Computed values

1. SnS, doped with 10^18.8 cm⁻³ K, grown at 300 °C with anion share 0.7: HSE (33% exact exchange) defect energies in mass action common logarithm of the number of holes per cubic centimeter 18.80, base-10 logarithm of the compensating charge per cubic centimeter 14.3, log₁₀ of the solubility C_sol in cm⁻³ 17.74, chemical-potential supersaturation 0.221 eV
2. GaAs with 50% GaP, doped with 10^18.75 cm⁻³ Be, grown at 850 °C with anion share 0.7: our DFT code (r2SCAN) common logarithm of the number of holes per cubic centimeter 18.75, base-10 logarithm of the compensating charge per cubic centimeter 13.78, chemical-potential supersaturation -0.647 eV
3. B-doped diamond (C) with N_B = 10^19.3 cm⁻³ and T_growth = 1700 °C: our DFT code (r2SCAN) common logarithm of the number of holes per cubic centimeter 18.20, acceptor transition level relative to the VBM 0.244 eV, chemical-potential supersaturation -0.836 eV
4. CuInSe2, doped with 10^15.7 cm⁻³ Li, grown at 450 °C with anion share 1 and copper share 0.8: VASP (PBEsol with hybrid band edges) common logarithm of the number of holes per cubic centimeter 16.50, acceptor transition level relative to the VBM 0.0386 eV, base-10 logarithm of the compensating charge per cubic centimeter 20.01, chemical-potential supersaturation -0.867 eV
5. zinc-doped GaAs with a dopant concentration of 10^18.1 cm⁻³, annealed at 500 °C after growth at 750 °C, an anion share of 0 and a hydrogen partial pressure of 10^−2 bar: VASP (PBEsol with hybrid band edges) common logarithm of the number of holes per cubic centimeter 18.04, acceptor transition level relative to the VBM 0.0223 eV, base-10 logarithm of the compensating charge per cubic centimeter 13.43, chemical-potential supersaturation -0.391 eV
6. GaAs with 5% AlAs, doped with 10^16.8 cm⁻³ C, grown at 550 °C with anion share 0.65 and 10^−0.5 bar of hydrogen, annealed at 550 °C: VASP (PBEsol with hybrid band edges) common logarithm of the number of holes per cubic centimeter 16.79, base-10 logarithm of the compensating charge per cubic centimeter 13.38, log₁₀ of the solubility C_sol in cm⁻³ 10.43, chemical-potential supersaturation 1.26 eV
7. ZnTe grown at 750 °C (anion share 0.35) with As at a doping level of 10^19.5 cm⁻³: VASP (PBEsol) common logarithm of the number of holes per cubic centimeter 19.50, acceptor transition level relative to the VBM 0.0447 eV, base-10 logarithm of the compensating charge per cubic centimeter 13.07, chemical-potential supersaturation -0.273 eV
8. GaP with 37% GaAs, doped with 10^19.15 cm⁻³ Be, grown at 850 °C with anion share 0.4: our DFT code (r2SCAN) common logarithm of the number of holes per cubic centimeter 19.15, acceptor transition level relative to the VBM 0.0322 eV, chemical-potential supersaturation -0.506 eV
9. MoS2 with 50% WS2, doped with 10^19.5 cm⁻³ Nb, grown at 925 °C with anion share 0.7 and 10^−3.5 bar of hydrogen, annealed at 425 °C: VASP (PBEsol with hybrid band edges) (remark: hydrogen from H2 or its compound with the anion, whichever gives it the lower chemical potential) common logarithm of the number of holes per cubic centimeter 18.29, chemical-potential supersaturation -0.523 eV
10. GaSb:Zn,Te ([Zn] = 10^20.4 cm⁻³, [Te] = 10^20.3 cm⁻³) grown at 475 °C with anion share 0.9: VASP (PBEsol with hybrid band edges) common logarithm of the number of holes per cubic centimeter 19.71, base-10 logarithm of the compensating charge per cubic centimeter 19.65, log₁₀ of the solubility C_sol in cm⁻³ 20.57, chemical-potential supersaturation -0.0141 eV
11. InP grown at 1000 °C (anion share 0.65) with Mg at a doping level of 10^19.6 cm⁻³: VASP (PBEsol with hybrid band edges) common logarithm of the number of holes per cubic centimeter 18.34, log₁₀ of the solubility C_sol in cm⁻³ 19.32, chemical-potential supersaturation 0.0536 eV
12. 510 °C-grown SnSe + 35% SnS alloy (anion share 1, Na dopant at 10^19.86 atoms/cm³): VASP (PBEsol with hybrid band edges) common logarithm of the number of holes per cubic centimeter 19.86, base-10 logarithm of the compensating charge per cubic centimeter 15.15, log₁₀ of the solubility C_sol in cm⁻³ 20.14, chemical-potential supersaturation -0.107 eV